Compound; Symmetry; Case; Theory; Remark; net spin moment [μ_B/atom]; observed
CoO8Cl2; R-3; -; rVV10; -; 0.27; -
CaMnF6; R-3; under uniaxial strain of -4.5% in the [0001] direction; optB86b-vdW+U; -; 0.38; -
FeSO4 (ferrous sulfate); Pnma; -; vdW-DF2; in its own antiferromagnetic order; 0.00; -
Fe2Zn; C2/m; -; DFT-r2SCAN; -; 1.78; -
Co6SiSb; P4/mmm; -2.25% axial strain along [001] at fixed cross-section; DFT-r2SCAN; -; 0.71; -
K2O; C2/m; -; DFT-r2SCAN; -; 0.00; -
CsFe(SO4)2; P-3; -; r²SCAN+U; -; 0.00; -
Na3CrO4; Pmn2_1; -; DFT-r2SCAN; the magnetic order is undecided; 0.12; -
MnCoAl; P4/nmm; -; WC; -; 0.50; -
Ta3W; Immm; -; DFT-r2SCAN; -; 0.00; -
Na2Li2NpO5; Cm; -; HISS; -; 0.10; -
Ba5CdZn2; I4/mcm; -; r²SCAN+rVV10; the magnetic order is undecided; 0.07; -
calcite-type cobalt carbonate; -; -; r²SCAN+D3; "D3 may have made this false; in its own antiferromagnetic order"; 0.00; -
GdSI; Pmmn; -; HSEsol; -; 2.33; -
WRu3; Pmma; -; DFT-r2SCAN; -; 0.00; -
Zn3V2O8 (zinc orthovanadate); R-3m; -; DFT-r2SCAN; -; 0.00; -
Pt2NiGe; I4/mmm; -; DFT-r2SCAN; -; 0.00; -
GdSiO3(OH); P2_1/c; -; DFT-r2SCAN; -; 0.00; -
L12 Pt3Fe; Pm-3m; -; DFT (LDA); -; 1.02; Pt3Fe (disordered, Fm-3m): saturation moment per atom 1 μB (disordered by plastic deformation, 24.9 at.% Fe)
Y5Zr6NbN12; P4/mmm; -; DFT-PBEsol; -; 0.00; -
LaAg; Cmcm; -; DFT-r2SCAN; -; 0.09; -
In6WO12; R-3; -; HSEsol; -; 0.00; -
LiCoRhF6; P42nm; -; r²SCAN+U; -; 0.00; -
ZrCo5; F-43m; under uniaxial strain of -3.6% in the [111] direction; DFT-r2SCAN; -; 1.25; -